First-principles data

TlOH·H₂O (Pc)
functional: vdW-DF2, at 0 K, by one route
P_sp: 30.1 μC/cm²